First-principles data

r2SCAN gives Ba4CaAl5Sn in P-6m2, No. 187 a conventional cell volume of 338.5 Å³, a number of atoms in the cell of 11 and a volume per atom of 30.77 Å³.
PBE+D3(BJ) predicts that HfZrCl8 in P2, No. 3 has a cell volume V of 277.4 Å³ and a number of atoms in the cell of 10.